Formula & Space group & Theory & avg. spin mag. moment per Mn (own + induced) [Bohr magnetons] \\
\hline
BiMnF5 & C2/c, monoclinic & r2SCAN+U & 5 \\